rev-vdW-DF2 predicts that the (11-20) surface of CaYPt4Sn2 [P-6m2] (6.8 Å film) (remark: doubtful) has an electronic DOS in a window of about ±0.2 eV centered on the Fermi energy of 0.540 states/eV per atom.

r²SCAN+D3(BJ) predicts that trigonal In₄NPAs₂ [P3m1, no. 156] (pressurized to 2 GPa) has an electronic DOS in a window of about ±0.2 eV centered on the Fermi energy of 0.078 states/eV per atom.